Computed values

[DFT-r2SCAN] rhombohedral Sn₄PbGe₅ in R3m: conventional cell volume (hexagonal axes, 30 atoms) = 885.2 Å³